Calculated properties

We ran DFT-LDA on K4CdAs2 (R-3m, #166) and found that its volume of the conventional unit cell (hexagonal axes, 21 atoms) is 735.6 Å³.
When AgSbCl4 (P2/c) is calculated with r2SCAN+rVV10, the volume of the conventional unit cell is 322.8 Å³ and the number of atoms in the cell is 12.
We ran PET-MAD (a learned potential that was trained on r2SCAN), at its own relaxed structure and not DFT's on antifluorite magnesium plumbide and found that its volume of the conventional unit cell is 320.0 Å³ and its number of atoms in the cell is 12.
When CoMnFe2V2O10 (Pmc21) is calculated with r2SCAN+U, the volume of the conventional unit cell (Z = 2) is 414.4 Å³.
We ran r2SCAN meta-GGA on MgZn2HgSe4 (I-4, #82) and found that its volume of the conventional unit cell is 402.3 Å³, its number of formula units Z is 2 and its volume per atom is 25.14 Å³.
We ran BLYP on cubic lanthanum aluminate (Pm-3m, #221) and found that its volume of the conventional unit cell (5 atoms) is 57.32 Å³.
When LaNi2Si (R-3m) is calculated with r2SCAN meta-GGA, the volume of the conventional unit cell (hexagonal axes, Z = 3) is 208.3 Å³.
We ran r2SCAN+rVV10 on HfZrSn2O6 (P21/c, #14) and found that its volume of the conventional unit cell is 1102 Å³ and its number of formula units Z is 8.